Calculated properties

Crystal, Symmetry, Functional, Remark, Result
triclinic MgBi4O8, P-1, MACE-MPA-0 (machine-learned potential), -, unit cell volume (Z = 1) 206.3 Å³; volume per atom 15.87 Å³
beta-cristobalite SiO2, I-42d, rigid-ion Morse (force field), doubtful, conventional cell volume 204.1 Å³; number of formula units Z 4; volume per atom 17.01 Å³
BaAu2TiTe4, I222, r²SCAN+SOC, -, unit cell volume (16 atoms) 542.2 Å³
hexagonal YAl2, P6_3/mmc, revTPSS, -, unit-cell volume 240.1 Å³; number of formula units Z 4
monoclinic NaCrTeS4, P2/m, PBE, -, volume of the conventional unit cell (Z = 1) 167.2 Å³
V2CGe, R3m, PBEsol, -, "cell volume V (hexagonal axes, 12 atoms) 137.9 Å³"
tetragonal RuAl5, P4/mmm, PBEsol, -, unit cell volume 92.29 Å³; number of atoms in the cell 6
C5H8O4Se3, P1, r²SCAN+D4, -, volume of the unit cell (20 atoms) 257.2 Å³
tetragonal NaSb, P4/mmm, PBEsol, -, unit-cell volume (2 atoms) 50.39 Å³; volume per atom 25.20 Å³
Na2FeAlSi4O12, C2, r²SCAN+U, -, unit-cell volume (Z = 2) 416.4 Å³
orthorhombic Hf2AuB2, Cmmm, r²SCAN+SOC, -, volume of the conventional unit cell 136.6 Å³; number of atoms in the cell 10; volume per atom 13.66 Å³
tetragonal TbNiBC, P4/nmm, r2SCAN, -, unit cell volume 96.96 Å³; number of formula units Z 2; volume per atom 12.12 Å³
ZrPdCu, I4mm, r2SCAN, -, conventional cell volume 97.80 Å³; number of formula units Z 2
Pd2AgGa, P4/mmm, r2SCAN, -, volume of the unit cell (Z = 1) 60.80 Å³
trigonal Al2B, P-3m1, PBEsol, -, cell volume 76.07 Å³; number of formula units Z 2
epsilon-GaSe, -, PBE+D3(BJ), -, unit cell volume 195.3 Å³; number of formula units Z 4